Zr$_4$NiPdP$_2$ (Pm); PBEsol; volume of the conventional unit cell (8 atoms): 136.1 Å³
Rb2KTl3Cl6 (C2/m); r²SCAN+rVV10; volume of the conventional unit cell: 788.6 Å³; number of formula units Z: 2